Within DFT-r2SCAN, cubic perovskite CsCaH3 is found to have a static k value of 8.3.
Within DFT-PBEsol, Cs2K2ZnBi2 [R-3m] is found to have a volume of 47.4 Å³ per atom.
The (01-12) facet of rhombohedral MnPSe3 [R-3, #148] (terminated by half a layer of Se, with Mn, 2 Se and P beneath, from the bulk band edges) was studied in DFT-HSE06, where its valence band maximum below the vacuum level equals 5.84 eV.
Within r2SCAN+rVV10, rhombohedral Tl3Bi3VS8 [R-3m, #166] is found to have a shortest V–S distance of 2.46 Å, a shortest Bi–S distance of 2.79 Å and a shortest Tl–S distance of 3.09 Å.
Within DFT-PBEsol, Pb at the Ge position (next to 1 S) in monoclinic SnGe3S2Te2 [Pm, #6] (sublattice concentration 1/12) is found to have an a-axis lattice constant of 6.068 Å, a unit-cell parameter b of 4.059 Å, a lattice parameter c of 8.240 Å, an average distance from the impurity site to its closest neighbour of 2.821 Å and an atomic volume change ΔΩ/Ω0 of 1.296 %.
tetragonal La10Sn4O3 [I4/mmm, #139] (wavelength: 555, thickness: 200) was studied in PBEsol, for the best-conducting or the mean polarisation (remark: above a zero of ε1 at 1.30 eV that is too damped to count), where its lowest plasmon resonance energy (max-conductivity or avg. polarization) equals 12.44 eV.
tetragonal Sr2MnCu3As4 [P-4m2, #115] was studied in SevenNet-0 (machine-learned potential) (remark: not the ground state), where its B0 equals 68 GPa.
CoZr6N4 [Cmcm] was studied in DFT-r2SCAN, where its ρλ along the worst axis equals 38.4 ×10⁻¹⁶ Ω m².
monoclinic C4O6 [P21/c, #14] was studied in rVV10 (remark: doubtful), where its hole conductivity effective mass (directional harmonic mean) equals 5.105 m_0.
orthorhombic Fe3Cd2B2 [Cmmm, #65] was studied in DFT-PBEsol, where its formation energy from the elements equals -0.04 eV atom⁻¹.
Within MACE-MPA-0 (machine-learned potential), orthorhombic IrCoRhAl4 [Amm2, #38] is found to have a volume of 14.4 Å³ per atom.
Within vdW-DF2, orthorhombic Tl2CrFCl3 [Immm, #71] is found to have a volume of 26.3 Å³ per atom.
Within DFT-r2SCAN, tetragonal CaLa2YIr [P4/mmm, #123] is found to have a volume of 36.2 Å³ per atom.
Within DFT-r2SCAN, orthorhombic Sr2InSn5 [Immm, #71] is found to have a volume of 28.6 Å³ per atom.
Within r2SCAN with HSE06 band edges, Eu on Hg's site in AgCuHgSiS4 [I-4] is found to have a number of unpaired spins in charge state +1 of 6 and a number of unpaired spins in charge state 0 of 7.
rhombohedral CaIn2As2O7 [R32, #155] was studied in DFT-HSE06, where its ε∞ equals 3.10, its refractive index equals 1.76, its birefringence equals 0.108, its reflectivity below the band gap equals 0.076 and its electronic polarizability equals 20.6 Å³ per formula unit.
Within r2SCAN+rVV10 with HSE06 band edges, Fm-3m LiBr(100) on P21/c HfO2(10-1) is found to have a hole barrier from LiBr into HfO2 of 0.30 eV and an electron barrier from HfO2 into LiBr of 0.77 eV.
tetragonal Ca3Ga2Ge2SiO12 [I41/acd, #142] (temperature: 300) was studied in DFT-PBEsol, where its τ_4ph⁻¹/τ_tot⁻¹ of heat-carrying modes (300 K, BTE, PBEsol) equals 4.3 % and its mean free path at which the normalised cumulative κph reaches 0.5 at 300 K in PBEsol BTE calculations equals 78.0 nm.
F at the O position in alpha-Ga4GeO8 (4i site at (0.16, 0, 0.22), under the growth conditions most favorable for the defect) was studied in r2SCAN with HSE06 band edges, where its formation energy (charge +1, Fermi level at VBM) equals -2.56 eV, its formation energy (charge 0, Fermi level at VBM) equals 1.65 eV and its formation energy (charge -1, Fermi level at VBM) equals 6.48 eV.
Within HSE06 + spin-orbit coupling, holes in hexagonal BaBr2 is found to have a (PF/τ)_max (300 K) of 12 ×10¹⁰ W/(m K² s), a (PF/τ)_max (600 K) of 20 ×10¹⁰ W/(m K² s) and a (PF/τ)_max (900 K) of 23 ×10¹⁰ W/(m K² s).
Within r2SCAN + spin-orbit coupling, electrons in zinc-blende GaSb [F-43m] (remark: The undoped crystal's own electrons and holes change the coefficient by 10 μV/K or more up to 10¹⁸ per cm³ at 600 K and up to 10¹⁹ at 900 K, and the second set's often at heavier doping and lower temperature too. Those values hang on the gap, and on giving electrons and holes the same relaxation time. r2SCAN usually makes a gap too narrow. HSE06 gives these bands a gap of 0.66 eV) is found to have a maximum PF/τ at 600 K with a Seebeck coefficient of at least 100 μV/K in magnitude of 39 ×10¹⁰ W/(m K² s).
amorphous SiO2-Al2O3-HfO2 (molar ratio 58.5:17:24.6) was studied in r2SCAN+rVV10 (remark: a learned potential made the glass; this method failed its lab check; its conductivities tend to be low), where its AF thermal conductivity at 300 K equals 0.747 W/m-K and its coefficient of thermal diffusivity at 300 K equals 0.366 mm²/s.
Within r2SCAN+rVV10, a TiAl(101) coating on CaF2(110) is found to have a film–substrate separation of 2.16 Å.
tetragonal BaGaBi2 [P4/mmm, #123] was studied in r2SCAN+rVV10, where its formation energy from the elements equals -0.46 eV atom⁻¹.
Within DFT-r2SCAN, orthorhombic Ca3Ag3Zn8 [Immm, #71] is found to have a PDOS(EF) of calcium 3d orbitals per eV per atom of Ca of 0.57, a PDOS(EF) of silver 4d orbitals per eV per atom of Ag of 0.034 and a PDOS(EF) of zinc 3d orbitals per eV per atom of Zn of 0.006.
cubic TaFe5 [F-43m, #216] was studied in r2SCAN + spin-orbit coupling, where its orbital moment of Ta for a-axis magnetisation equals -0.034 Bohr magnetons.
Within r2SCAN + spin-orbit coupling, monoclinic Li3Mg2AuO6 [C2/m, #12] is found to have a valence-band spin splitting of 0.00 meV, a VB spin-splitting coefficient α of 0.00 eV Å, a conduction-band spin splitting of 0.00 meV and a CB spin-splitting coefficient α of 0.00 eV Å.
a Fm-3m Li2O(111)/Cmc21 BaMgF4(010) stack was studied in r2SCAN+rVV10 with HSE06 band edges, where its hole barrier from Li2O into BaMgF4 equals 4.66 eV and its electron barrier from BaMgF4 into Li2O equals 1.86 eV.
tetragonal Ti3PtO [I4/mcm, #140] was studied in DFT-r2SCAN, where its elastic stiffness C11 equals 286 GPa, its elastic stiffness C13 equals 158 GPa, its elastic stiffness C33 equals 226 GPa and its elastic stiffness C66 equals 99.5 GPa.
A sheet of TiS2I2 was studied in DFT-PBEsol, where its EA equals 5.01 eV.
Within r2SCAN+U, tetragonal CoCrWO6 [P42nm, #102] is found to have a magnetization M of 0.00 μB/atom.
hexagonal Mg3CoPd2In3 [P-62m, #189] was studied in DFT-r2SCAN, where its maximum local spin magnetic moment μ_spin within a sphere equals 1.39 Bohr magnetons.